Calculated properties

crystal	symmetry	functional	unit-cell volume [Å³]	number of atoms in the cell	volume per atom [Å³]
RuAl2	I4/mmm	r2SCAN	82.22	6	13.70